| formula | space group | system | theory | remark | result |
|---|---|---|---|---|---|
| β-K2SO4-type dibarium silicate | - | Ni_Si | r²SCAN with HSE06 band edges | - | (+/2+) charge transition level below the CBM 6.13 eV; (0/+) charge transition level above the VBM 1.20 eV; donor ionization energy (0/+) 5.22 eV; acceptor ionization energy (−/0) 2.19 eV; (−/0) charge transition level below the CBM 4.23 eV |
| TiSn₇O₁₆ | Immm, #71 | Snᵢ | r²SCAN with HSE06 band edges | further charges may be stable | (3+/4+) charge transition level below the CBM 1.32 eV |